Simulation summary

wolframite-type InNbO4 | DD-RSH-CAM with spin-orbit coupling | computed smallest vertical gap relative to the band gap Eg, both from DD-RSH-CAM: 0.18 eV
LuSnSbO6 (P312, no. 149) | DD-RSH-CAM with spin-orbit coupling | computed smallest vertical gap relative to the band gap Eg, both from DD-RSH-CAM: 0.00 eV
Al2WO6 (P42/mnm) | DD-RSH-CAM with spin-orbit coupling | computed smallest vertical gap relative to the band gap Eg, both from DD-RSH-CAM: 0.00 eV